Calculated properties

Calculations on In5GaP4Sb2 [C222] (-0.5% uniaxial strain along [010]) with SG4 yield a lowest zone-centre optic mode frequency (negative when imaginary) of 38.92 1/cm.